Computed values

Sc3Pd2Al3Si in P-62m, #189 by r²SCAN -> colour CIELAB (L*) 80, colour CIELAB (a*) 1, colour CIELAB (b*) 4, colour CIELAB (C*) 4
Au3Li in Pm-3m, #221, same cell size and shape as Au3Cu by r²SCAN -> lowest optical phonon at the zone centre (negative if imaginary) 87.01 cm⁻¹, electron-phonon coupling constant λ 0.281, electrons' mean free path at 300 K 18.92 nm
Hf3TaC4 in Cmmm by r²SCAN -> interband ε2 (0.5 eV) 6.2, interband ε2 (0.75 eV) 7.9, interband ε2 (1 eV) 7.0, interband ε2 (1.25 eV) 6.1, interband ε2 (1.5 eV) 5.8, interband ε2 (2 eV) 7.8
La5Fe2Ag in I4/mcm by r²SCAN -> states at the Fermi level 1.01 per eV per atom
Ta5GaGe2 in I4/mcm, #140 by r²SCAN -> field gradient Vzz (Ga) 3.25 ×10²¹ V/m², field gradient's asymmetry (Ga) 0.00, quadrupole coupling size (Ga) 13.4 MHz, highest NQR line (Ga) 6.71 MHz, field gradient Vzz (Ge) 8.32 ×10²¹ V/m², field gradient's asymmetry (Ge) 0.50
TiVN2 in Fd-3m, #227 by r²SCAN -> calculated band gap 0.00 eV
Ca3SnCl8 in R-3m by r2SCAN+rVV10 -> hole mass (in the ab plane) 1.7 m_e, hole mass (along c) 3.6 m_e
PdSe2 in R-3m by r2SCAN+rVV10 -> wavelength (dip in reflectance) 400 nm, reflectance (dip in reflectance) 58 %
Mg3SnS4 in P4/mmm, #123 by HSE06 -> shear modulus (Hill average) 43.41 GPa, Young's modulus (Hill average) 107.6 GPa, elastic constant C11 120.8 GPa, elastic constant C12 48.92 GPa, elastic constant C13 33.35 GPa, elastic constant C33 146.0 GPa
YCrS3 in Pnma, #62 by r²SCAN -> electrons per atom (filled shells, Y 4d) 1.8, electrons per atom (filled shells, Cr 3d) 4.7, band centre from the valence band top (filled shells, Cr 3d) -2.60 eV, electrons per atom (filled shells, S 3p) 4.7, band centre from the valence band top (filled shells, S 3p) -3.39 eV
Y2Nb2Ge2C in I4/mmm, #139 by r²SCAN -> absorption of a small sphere in water (400 to 700 nm) 15 μm²/μm³, absorption of a small sphere in water (700 to 1350 nm) 5.6 μm²/μm³
Na4MnTeO6 in C2, #5 by r2SCAN+U -> field gradient Vzz (Mn) 3.51 ×10²¹ V/m², field gradient's asymmetry (Mn) 0.19, quadrupole coupling size (Mn) 28.0 MHz, highest NQR line (Mn) 8.34 MHz, field gradient Vzz (Te) -2.31 ×10²¹ V/m², field gradient's asymmetry (Te) 0.05
C26H32B2N2P2 in P-1 by r2SCAN+rVV10 shifted to the HSE06 gap -> onset of direct absorption at 1 per μm 4.92 eV, calculated onset above band gap 0.03 eV, onset of direct absorption at 10 per μm 4.99 eV, direct absorption at 589 nm 0.00 per μm, efficiency of an ideal solar cell 0.5 μm thick by direct absorption 0.0 %
Al3AsTe3 in Cm, #8 by r2SCAN+rVV10 -> density 4.46 g/cm³, energy above competing phases 23 meV/atom, cohesive energy 3.64 eV/atom
KGa(SeO3)2 in Pnma, #62, evaluated at temperature T = 300 K by r²SCAN -> median speed (heat carriers along the best direction) 2.1 km/s, median lifetime (heat carriers along the best direction) 3.8 ps
V2MoSn in P4/mmm, #123 by r²SCAN -> quadrupole coupling size (Mo) 5.59 MHz, highest NQR line (Mo) 1.68 MHz, field gradient Vzz (Sn) -10.2 ×10²¹ V/m², field gradient's asymmetry (Sn) 0.00